Calculated properties

compound & symmetry & case & theory & remark & vacuum work function [eV] \\
\hline
La16Al13 & No. 189 & (10-11) surface, La-terminated, with Al beneath & r2SCAN & - & 3.2 \\
Nb2IrPd & No. 123 & (110) surface, thickness t = 6.0 Å & HSE06 & - & 4.2 \\
HfNb2C3 & No. 12 & (131) surface & r2SCAN & - & 3.4 \\
cubic perovskite SrCoO3 & No. 221 & (210) surface, terminated by a half-occupied layer of SrO, with CoO2 beneath & r2SCAN & - & 5.0 \\
Fe3Pt & No. 194 & (10-10) surface & r2SCAN & - & 4.7 \\
A15 Nb3Au & - & (100) surface, Nb2Au-terminated, with Nb beneath & r2SCAN & - & 4.5 \\
Ag2SbF8 & No. 12 & (010) surface, thickness t = 7.7 Å & PBEsol & - & 7.2 \\
CoNi7Si8 & P-1 & (010) surface, ending in Ni over Si, Si, Ni, Ni, Si and Ni & r2SCAN & - & 4.7 \\
CeZn3 & Pnma & (100) surface, ending in Zn over Zn and CeZn & r2SCAN & - & 3.9 \\
CrNbS5 & P21/m & (101) surface, ending in S over S, S and S & r2SCAN+rVV10 & - & 5.5 \\
Ti2Si & I4/mcm & (001) surface & r2SCAN & - & 4.4 \\
Au3In & No. 59 & (100) surface, Au3In-terminated, with Au3In beneath & r2SCAN & - & 4.8 \\
Ba2InO4 & I4/mmm & (001) surface, 6.6 Å film & r2SCAN & - & 4.1 \\
α-FeP4 & - & (001) surface, terminated by 2 P, with Fe beneath & r2SCAN & - & 5.0 \\
PdPtGe & No. 119 & (100) surface, thickness t = 4.0 Å & PBEsol & - & 5.0 \\
CoNi4 & No. 87 & (100) surface, thickness t = 8.2 Å & HISS & doubtful: the cells may be in different spin or electronic states, so their differences needn't come from the stated change & 4.0 \\